With RPA+ on HSE06's orbitals, we obtain for the Ge–vacancy pair moving on the Si sublattice in 4H-SiC (charge state -2, unpaired electrons: 2) (remark: The program warned of gap_may_close and lost_moment; this method missed its lab check) a migration energy within the (0 0 1) plane of 3.04 eV.